## FeCoPt in Pnma
r2SCAN results
unit cell volume (Z = 4): 155.0 Å³
volume per atom: 12.92 Å³

## K$_{2}$O$_{4}$SrTi in Pmn2$_{1}$
r2SCAN results
conventional cell volume (Z = 2): 310.4 Å³

## Cl$_{2}$KTl in Fm$\bar{3}$m
PET-OMat-S (machine-learned potential) results
unit cell volume: 465.5 Å³
number of formula units Z: 4

## BeHoSi in P6$_{3}$/mmc
r2SCAN results
cell volume (Z = 2): 103.0 Å³
volume per atom: 17.17 Å³